First-principles data

[r²SCAN] orthorhombic MnFe₂Ge₃ (#65): unit cell volume (12 atoms) = 176.3 Å³, volume per atom = 14.69 Å³
[GGA-PBEsol] Li3Ag5 (P3m1): unit cell volume (Z = 1) = 131.9 Å³, volume per atom = 16.48 Å³
[MACE-MPA-0 (machine-learned potential)] t-LaNbO₄: unit cell volume = 348.6 Å³, number of formula units Z = 4
[PET-OMat-S (machine-learned potential)] orthorhombic Sc₂NbVAl₄Sb₄ (#21): unit cell volume (Z = 2) = 473.8 Å³
[PET-OMat-S (machine-learned potential)] α-Ca: unit cell volume = 168.2 Å³, number of atoms in the cell = 4, volume per atom = 42.06 Å³
[rev-vdW-DF2] trigonal TiW₃S₇Se (#156): unit cell volume = 221.4 Å³, number of formula units Z = 1
[SevenNet-l3i5 (machine-learned potential)] rhombohedral Hf₃Zr₃AlGe (#148): unit cell volume (hexagonal axes, Z = 6) = 968.2 Å³
[r²SCAN] triclinic Sc₁₈Hf₄Zn₄₁ (#1): unit cell volume (63 atoms) = 1080 Å³
[r²SCAN] tetragonal SrPbTi₂O₆ (#123): unit cell volume = 120.6 Å³, number of atoms in the cell = 10
[GGA-PBEsol] orthorhombic BaCaZr₂O₆ (#38): unit cell volume = 286.4 Å³, number of formula units Z = 2, volume per atom = 14.32 Å³
[GGA-PBE] hexagonal FePtAs (#189): unit cell volume = 134.6 Å³, number of atoms in the cell = 9, volume per atom = 14.95 Å³
[LDA] α-W₂C (#164): unit cell volume (3 atoms) = 36.52 Å³
[GGA-PBEsol] orthorhombic Cu₅Hg₂Al (#69): unit cell volume (Z = 4) = 446.7 Å³
[r2SCAN+U] CsFeO4 (Pnma): unit cell volume = 454.1 Å³, number of atoms in the cell = 24
[HISS] orthorhombic AgPtCuAl (#47): unit cell volume (4 atoms) = 58.02 Å³
[r²SCAN] monoclinic Li₂GeTe₃ (#9): unit cell volume (Z = 4) = 731.0 Å³